First-principles data

compound & space group & system & theory & remark & result \\
\hline
trigonal Ba$_7$PdTa$_{16}$O$_{48}$ & No. 157 & - & B3LYP & - & volume per atom 16 Å^3/atom \\
Cs3NbSe2Te2 & Fmm2 & - & r2SCAN & - & hole effective mass (harmonic mean over directions) 1.401 m_e \\
monoclinic ZnBeSe$_2$ & No. 8 & - & r2SCAN & signs depend on the cell's orientation & piezoelectric polarisation per unit strain, e$_{11}$ -0.07 C/m2; piezoelectric polarisation per unit strain, e$_{12}$ 0.04 C/m2; piezoelectric polarisation per unit strain, e$_{13}$ 0.06 C/m2; piezoelectric polarisation per unit strain, e$_{15}$ -0.03 C/m2; piezoelectric polarisation per unit strain, e$_{24}$ 0.11 C/m2; piezoelectric polarisation per unit strain, e$_{26}$ 0.07 C/m2 \\
K2FeAlB2P4O16(OH)2 & P1 & - & r²SCAN+U shifted to the HSE06 gap & - & direct absorption onset at α = 1 μm⁻¹ 4.22 eV; computed E$_{onset}$ − E$_g$ 0.01 eV; direct absorption onset at α = 10 μm⁻¹ 4.44 eV; optical absorption coefficient for vertical transitions at a wavelength of 589 nm 0.00 per μm; theoretical maximum power conversion efficiency of a 0.5 μm thick solar cell from direct absorption 0.0 % \\
orthorhombic InAsS$_3$ & No. 36 & missing sulfur atom (V$_\text{S}$), Wyckoff 4a (0, 0.08, 0.34), at the chemical potential limit that most favors the defect & r²SCAN+rVV10 with HSE06 band edges & further charges may be stable & midgap formation energy 1.19 eV \\
tetragonal carbon tetrachloride (CCl$_4$) & No. 121 & - & DD-r²SCANH+SOC & - & lowest photon energy hν with α ≥ 10 μm⁻¹ 10.04 eV; spectral reflectance at 589 nm 5.091 %; refractive index at a wavelength of 589 nm 1.583; extinction coefficient at 589 nm 0.000; refractive index at a wavelength of 193 nm 1.687; extinction coefficient at 193 nm 0.000 \\
trigonal SrMn$_2$As$_2$ & No. 164 & - & AM05 & - & formation enthalpy -0.5 eV/atom \\
glassy Al$_{25}$Si$_{12.5}$O$_{62.5}$ & - & holes trapped by the film itself & HSE06 & this method missed its lab check; a learned potential made the glass; HSE06 spreads holes too much in silica; only 3 of 6 sites gave a value & SD of vertical charge transition level from E$_{VBM}$ across defect sites (q: +2 → +1) 0.47 eV \\